| Compound | Symmetry | System | Theory | M$_{tot}$ per cell [μ_B] | Largest single-site spin moment (m$_{max}$) [μ_B] |
|---|---|---|---|---|---|
| ordered Sr$_{0.75}$Ca$_{0.25}$F$_{2}$ | I4/mmm | point defect V$_\text{Sr}^{0}$ (site 2 of 2), 48 atoms per supercell | r²SCAN+D3(BJ) | 2 | 0.206 |